DFT results

We ran r2SCAN meta-GGA on zirconium zinc nitride (Zr2ZnN) [Cmcm, no. 63] and found that its DOS at the Fermi level is 0.48 per eV per atom.

We ran r2SCAN meta-GGA on BaNi2Ga2 [Fddd] and found that its absorption cross section per unit volume of a small sphere in water from 400 to 700 nm is 27 μm²/μm³ and its absorption cross section per unit volume of a small sphere in water from 700 to 1350 nm is 6.9 μm²/μm³.

When Si on P's site in pseudocubic Si3P4 [P-43m] is calculated with r²SCAN with HSE06 band edges, the no. of unpaired e⁻ (charge +1) is 0.00 and the no. of unpaired e⁻ (charge 0) is 1.

We ran r²SCAN + spin-orbit coupling on As2GeLi2 [P2_1/c, no. 14] and found that its spin-orbit-induced spin splitting in the valence band is 0.00 meV, its linear-in-k valence-band spin-splitting parameter is 0.00 eV Å, its spin-splitting energy ΔE (CB) is 0.00 meV and its spin-splitting parameter α of the conduction band is 0.00 eV Å.

We ran MACE-MPA-0 (machine-learned potential) on yttrium rhodium oxide (Y5Rh2O12) [C2/m, no. 12] and found that its V/N is 13.5 Å³/atom.

We ran r2SCAN meta-GGA on Na6FeS4 [P63mc] and found that its me* (∥ ab) is 18 m_e and its electron effective mass along the c axis is 7.3 m_e.

We ran DFT-LDA on RhCu2Al3 intermetallic [P-3m1, no. 164] and found that its density of electronic states g(E) within roughly 0.2 eV on either side of the Fermi level is 0.221 states/eV per atom.

We ran HSE06 hybrid DFT on silver copper fluoride (Ag4CuF7) [C2/m, no. 12] and found that its computed band gap in one spin channel is 2.75 eV.

When a (1 1 0) slab of HfZrAuAg intermetallic [P4mm, no. 99] (7.3 Å film) is calculated with HSE06 hybrid DFT (remark: doubtful: it includes the strain energy of another functional's geometry), the surface energy γ is 1.67 J/m^2.

We ran r2SCAN meta-GGA on Y3Mg3Zn8 intermetallic [Immm, no. 71] and found that its DOS at the Fermi level is 0.49 per eV per atom.

We ran r2SCAN meta-GGA on BNiS7Y3 [P6_3, no. 173] and found that its V/N is 19.1 Å³/atom.

When HfO6S [Pnma, no. 62] is calculated with r2SCAN meta-GGA, the energy separation between the two highest valence bands is 0.00 eV.

We ran AM05 on Ni5GeAs [P4/mmm] (remark: doubtful: it includes the strain energy of another functional's geometry) and found that its formation enthalpy is -0.23 eV atom⁻¹.

When Al2GaP3 [R3] is calculated with OFR2, the formation enthalpy is -0.59 eV atom⁻¹.

We ran r²SCAN+U on FeMgMo3O14V [P2_1, no. 4] and found that its incompressibility is 59 GPa.

When Ca2AgIn7 [P-4m2] is calculated with r2SCAN meta-GGA, the partial DOS of Ca 3d states at EF per eV and Ca atom is 0.18, the partial DOS of Ag 4d states at EF per eV and Ag atom is 0.036, the partial DOS of In 5s states at EF per eV and In atom is 0.041 and the partial DOS of In 5p states at EF per eV and In atom is 0.18.

When chromium titanium oxide (Cr2Ti6O15) [P-1, no. 2] is calculated with r²SCAN+U, the formation energy relative to the convex hull is 25 meV per atom and the ρ_calc is 4.40 g/cm^3.

When lead indium neptunium bromide (PbIn2NpBr8) [P2/m, no. 10] is calculated with r²SCAN+U, the formation energy relative to the convex hull is 120 meV per atom and the ρ_calc is 4.65 g/cm^3.

When GeO4Ti [Cmmm, no. 65] is calculated with r2SCAN meta-GGA, the electron effective mass along the c axis is 0.49 m_e, the electron effective mass along a is 0.81 m_e and the me*[010] is 0.99 m_e.

We ran r2SCAN meta-GGA on calcium platinum antimonide (CaPtSb) [Pnma, no. 62] and found that its average frequency weighted by the Ca partial VDOS is 171 cm^-1, its average frequency weighted by the Pt partial VDOS is 83 cm^-1 and its average frequency weighted by the Sb partial VDOS is 133 cm^-1.

We ran r2SCAN meta-GGA on Sr2MnAlS5 [P1] and found that its incompressibility is 48 GPa.

When Fm-3m Ag(100) on P4/nmm Bi2OS2(001) is calculated with r²SCAN+rVV10, the closest atomic contact across the interface is 2.64 Å and the interface dipole potential is 0.218 eV.

When ScPd2AuZn2 [P-3m1] is calculated with r2SCAN meta-GGA, the interband contribution to ε2 at 3 eV is 11 and the interband contribution to ε2 at 5 eV is 7.7.

We ran r²SCAN+rVV10 on Bi3ClO2SSe [I4mm, no. 107] and found that its V/N is 21.4 Å³/atom.